At the DFT (PBEsol) level, TiPo (P63/mmc) shows a unit cell volume (4 atoms) of 91.14 Å³ and a volume per atom of 22.79 Å³.

At the DFT (PBEsol) level, CdMg3Sn2O8 (Imm2) shows a cell volume (28 atoms) of 341.5 Å³.

At the MACE-MPA-0 (machine-learned potential) level, cubic Ag₆AsPO₈ (P23, cubic) shows a unit cell volume of 237.6 Å³ and a number of formula units Z of 1.

At the MACE-MPA-0 (machine-learned potential) level, monoclinic CsH₂PO₄ (P2₁/m, monoclinic) shows a unit cell volume (16 atoms) of 246.1 Å³ and a volume per atom of 15.38 Å³.

According to HSE06+D3, rhombohedral Pb₂TeSe (R3̄m, rhombohedral) has a unit cell volume (hexagonal axes) of 362.4 Å³ and a number of formula units Z of 3.

At the r2SCAN meta-GGA level, K2Ra2BaO4 (Cm) shows a volume of the unit cell (18 atoms) of 440.8 Å³.

According to DFT-LDA, orthorhombic Ca₂CdAsSb (Cmc2₁, orthorhombic) has a conventional cell volume (20 atoms) of 516.4 Å³ and a volume per atom of 25.82 Å³.

According to r²SCAN+D3(BJ), rhombohedral B₄C₃ (R3̄m, rhombohedral) has a cell volume (hexagonal axes, Z = 3) of 132.6 Å³.

According to DFT (PBE), NaY2FeO6 (P21/c) has a volume of the conventional unit cell (20 atoms) of 234.8 Å³.

At the DFT-LDA level, zincblende CdS (F4̄3m, cubic) shows a unit cell volume (Z = 4) of 189.9 Å³.

According to r2SCAN meta-GGA, trigonal In₂Ga₂PSb₃ (P3m1, trigonal) has a volume of the conventional unit cell of 236.6 Å³ and a number of formula units Z of 1.

At the PBE+D3(BJ) level, GaSbP2 (P-4m2) shows a unit cell volume (Z = 1) of 97.74 Å³.